Q: What does PBE+D3 give for trirutile ZnSb$_{2}$O$_{6}$?
A: The conventional cell volume is 208.6 Å³, the number of atoms in the cell is 18 and the volume per atom is 11.59 Å³.